DFT results

crystal, symmetry, case, theory, result
Hf3TaC4, Pm-3m, -, DFT (PBEsol), formation energy -0.97 eV/atom
SbAsO₄, #11, -, DFT (PBEsol), magnetic moment per atom 0.00 μ_B/atom
Rh₃Pt, #221, -, DFT-LDA, average DOS within approximately ±0.4 eV of the Fermi level 1.482 states/eV per atom
MgIrAl, #216, -, "a learned potential, at 300 K with vibrations, on a structure that the potential relaxed and DFT didn't", mean atomic volume at room temperature from a machine-learned force field with lattice vibrations 17.85 Å3/atom
Ba₂C₆As, #164, compare: mixture, BEEF-vdW, BEEF-vdW formation energy -0.353 eV/atom; σ(ΔEf) over the BEEF-vdW ensemble 0.072 eV/atom; spread of ΔE = E − E(competing-phase mixture) 14 meV per atom; ensemble probability of stability against decomposition into its competing phases 43 %
K₄HgCS, #160, -2% equibiaxial strain in (0001), DFT (PBE), cell volume per atom 29.6 Å3/atom
SrRh₂SnO₆, #12, temperature: 300, "Boltzmann equation in PET-MAD, on a structure that the potential relaxed and DFT didn't", "mean LTC at room temperature (phonon Boltzmann equation, machine-learned force field) 11.32 W/(m K); lattice thermal conductivity along the most conductive direction at room temperature from the Boltzmann transport equation with a machine-learned potential 16.18 W/(m K); κL along the lowest-κ direction at room temperature (MLIP, BTE) 4.64 W/(m K); MLIP-based Boltzmann-transport lattice thermal conductivity anisotropy (highest/lowest direction) at room temperature 3.49; isotopically pure mean κL at room temperature (MLIP, BTE) 11.50 W/(m K); mean frequency-normalised phonon linewidth at room temperature from MLIP-based Boltzmann transport 0.9 %"
VTaC₂, #174, -, PET-OMAD-S (machine-learned potential), elastic stiffness c44 114.1 GPa
Ba₃BiN, #221, -, DFT (PBEsol), magnetic moment per atom 0.00 μ_B/atom
K2Ni2Br3Cl3, P63/mmc, -, r2SCAN+rVV10, cell volume per atom 25.0 Å3/atom
K₂Mn₃CuP₃, #40, -, r2SCAN meta-GGA, mass per unit volume 3.71 g/cm3; E_hull (compound itself excluded from the hull) 52 meV per atom; cohesive energy 3.38 eV/atom
rock-salt HfN, -, uniaxially strained by +3% along [001], r2SCAN meta-GGA, minimum optical phonon frequency ω_min at the Γ point (imaginary modes negative) 409.3 1/cm
TbBiTe₃, #12, -, r2SCAN+rVV10, cell volume per atom 35.7 Å3/atom
NaHoS₂, #166, -, r2SCAN meta-GGA, mass per unit volume 4.70 g/cm3; E_hull (compound itself excluded from the hull) -167 meV per atom
Tm₂OsIr₃B₄, #5, -, DFT (PBE), modulus of rigidity (G) 36.8 GPa; Young's modulus 104 GPa
xenotime-type ScAsO₄, -, -, r2SCAN+rVV10, formation energy -2.53 eV/atom